monoclinic SnCdCu₂Te₃S (Cm, monoclinic), N incorporated on the S sublattice by r2SCAN+rVV10 with HSE06 band edges => acceptor ionization energy (0/1-) 0.03 eV, (0/1-) thermodynamic transition level below the conduction band edge 0.69 eV
trigonal Se (P3₁21, trigonal), +1.5% strain along [1-100], no Poisson relaxation by rVV10 (remark: doubtful: it relaxed to a cell whose proportions differ from the given one's by over 8%) => lowest Γ-point phonon frequency excluding acoustic modes (imaginary reported as negative) 110.5 1/cm
rhombohedral PaLa₂NaO₆ (R3, rhombohedral) by DFT-r2SCAN => formation enthalpy -3.5 eV per atom
rhombohedral GaCo₄Mn₂Si (R-3m, rhombohedral) by DFT-r2SCAN => bare plasma frequency ω_pl 3.38 eV, rms band velocity at the Fermi level 3.49 ×10⁵ m/s, bulk resistivity × electron mean free path 16.6 ×10⁻¹⁶ Ω m², minimum plasma energy ħω_p 3.30 eV, maximum plasma frequency 3.54 eV, resistivity × MFP along the best axis 15.4 ×10⁻¹⁶ Ω m²
monoclinic ZnAcSbO₅ (C2/c, monoclinic) by DFT-r2SCAN => Zn 3d orbital occupancy per atom 9.9, occupied Zn 3d band centre relative to the VBM -4.17 eV, Ac 6d orbital occupancy per atom 1.0, occupied Ac 6d band centre relative to the VBM -2.53 eV, Ac 5f orbital occupancy per atom 0.4, occupied Ac 5f band centre relative to the VBM -2.12 eV
trigonal AlBiTeO₆ (P-31c, trigonal), n-type carriers by HSE06 + SOC => maximum S²σ/τ at room temperature for abs(S) ≥ 100 μV/K 2.8 ×10¹⁰ W/(m K² s), maximum S²σ/τ at 600 K for abs(S) ≥ 100 μV/K 17 ×10¹⁰ W/(m K² s)
orthorhombic LaH₂At (Pmmn, orthorhombic) by DFT-r2SCAN => zz component of the La electric-field-gradient tensor in its principal axis system 17.9 ×10²¹ V/m², La quadrupolar asymmetry parameter η_Q 0.20, absolute value of eQV_zz/h at the lanthanum nucleus 89.0 MHz, max. NQR freq. (La) 19.0 MHz, zz component of the H electric-field-gradient tensor in its principal axis system -0.34 ×10²¹ V/m², H quadrupolar asymmetry parameter η_Q 0.23
monoclinic SrGeSe₃(001) (C2/m, monoclinic), film 4.7 angstroms in thickness by DFT-r2SCAN => mean nearest-neighbour distance 2.479 angstrom, separation of the film's two opposite outermost atomic planes 2.974 angstrom, shortest interatomic distance 2.300 angstrom
MnCu4ZnAl2 (P4/mmm), neutral Al-on-Mn antisite, 32-atom cell, from the pure elements by DFT-PBEsol => formation energy -0.3 eV
HfZr3N (Cm) by DFT-r2SCAN => elastic constant C44 41.3 GPa, elastic constant C55 65.4 GPa, elastic constant C66 72.7 GPa, elastic constant C15 -1.2 GPa, elastic constant C25 1.1 GPa, elastic constant C35 -1.9 GPa
β-ZrNI, holes in the valence band by r2SCAN + SOC (remark: The undoped crystal's own electrons and holes change the coefficient by 10 μV/K or more up to 10¹⁸ per cm³ at 600 K and up to 10¹⁹ at 900 K, and the second set's often at heavier doping and lower temperature too. Those values hang on the gap, and on giving electrons and holes the same relaxation time. r2SCAN usually makes a gap too narrow. HSE06 gives these bands a gap of 1.07 eV) => peak thermoelectric power factor per relaxation time at room temperature 4.1 ×10¹⁰ W/(m K² s), peak thermoelectric power factor per relaxation time at 600 K 11 ×10¹⁰ W/(m K² s), peak thermoelectric power factor per relaxation time at 900 K 19 ×10¹⁰ W/(m K² s)
trigonal GaSiTe₃ (P-31m, trigonal), n-type carriers by HSE06 + SOC => maximum S²σ/τ at room temperature for abs(S) ≥ 100 μV/K 9.2 ×10¹⁰ W/(m K² s)
orthorhombic Zn₂MoTi₂Zr (Cmmm, orthorhombic) by DFT-PBEsol => volume per atom 16 Å³ per atom
Ba3MgTa2O9 (P-3m1) by DFT-r2SCAN (remark: of the electrons alone, at long wavelengths) => refraction index 2.06, birefringence 0.0238
trigonal ordered Hf₀.₂₅Zr₀.₇₅Se₁.₅Te₀.₅ (P3m1, trigonal) by HSE06+D3(BJ) (remark: doubtful: it includes the strain energy of another functional's geometry) => formation enthalpy -1.4 eV per atom
monoclinic Zn₅Ba₃ (C2/m, monoclinic) by DFT-r2SCAN => orbital-resolved DOS at E_F for Ba 5d (eV⁻¹ per Ba atom) 0.88, orbital-resolved DOS at E_F for Zn 3d (eV⁻¹ per Zn atom) 0.006
Sc3Ni2Ag (P4/mmm) by mBEEF => formation enthalpy -0.5 eV per atom
tetragonal HgFr₂O₂ (P4₂/mnm, tetragonal) by DFT-r2SCAN => calculated band-gap energy 2.0 eV
monoclinic CaK₂Cl₄ (C2/m, monoclinic), (010) in-plane biaxial strain of +2% by DFT-r2SCAN => volume per atom 30 Å³ per atom
monoclinic MoMg₃N₄ (P2₁/m, monoclinic) by DFT-r2SCAN => magnetic moment per atom 0.0 μB per atom
copper dialuminide (211)/SrCu₂O₂(100) interface by r2SCAN+rVV10 => shortest film–substrate distance 1.71 angstrom, interfacial dipole 1.10 eV
A-type Y2O3 (P-3m1), +2.4% biaxial strain in the (0001) plane, other dimensions held by GLLB-SC => calculated band-gap energy 7.4 eV; vs measured: unstrained Y2O3 (cubic, Ia-3): band gap 5.6 eV
orthorhombic TaCaO₂N(110) (Pmc2₁, orthorhombic), terminated by O over Ta, O and Ca₂ON, from the bulk band edges by DFT-r2SCAN => E_vac − E_CBM 3.4 eV
trigonal Ga₂LaSi₂ (P-3m1, trigonal) by DFT-r2SCAN => formation enthalpy -0.4 eV per atom
RuAl2 (I4/mmm), holes by HSE06 + SOC => Seebeck coefficient (1e+18 cm⁻³ doping, 600 K) 347 μV/K, Seebeck coefficient (1e+19 cm⁻³ doping, 600 K) 319 μV/K, Seebeck coefficient (1e+20 cm⁻³ doping, 600 K) 154 μV/K, Seebeck coefficient (1e+21 cm⁻³ doping, 600 K) 74 μV/K
orthorhombic ordered Mg₀.₅Cd₀.₅Ag₃ (Pmm2, orthorhombic) by DFT-r2SCAN => shear modulus 28 GPa, Young's modulus E 76 GPa
monoclinic PtAgH₂Cl₈ (C2/m, monoclinic) by r2SCAN+rVV10 => effective hole mass parallel to b 1.5 m0, hole eff. mass (a direction) 2.1 m0
rhombohedral AlGa₅InAs₇ (R3m, rhombohedral) by rev-vdW-DF2 (remark: doubtful: it includes the strain energy of another functional's geometry) => formation enthalpy -0.3 eV per atom
monoclinic ZrO₂, interstitial O complexed with Ta incorporated on the Zr sublattice by DFT-HSE06 (remark: Ta_Zr–O_i(+1) is lower with its parts further apart) => E_b (Ta_Zr• + Oᵢ× ⇌ (Ta_Zr-Oᵢ)•, > 0 is attractive) -0.23 eV
TaZnRhAl (F-43m) by vdW-DF3-opt2 => formation enthalpy -0.3 eV per atom
tetragonal AgCu₇ (P4/mmm, tetragonal) by DFT-r2SCAN => formation enthalpy 0.1 eV per atom
tetragonal Cu₂SrO₄ (I4₁/a, tetragonal), neutral Cu monovacancy, under copper-rich conditions by DFT-r2SCAN => formation energy 4.5 eV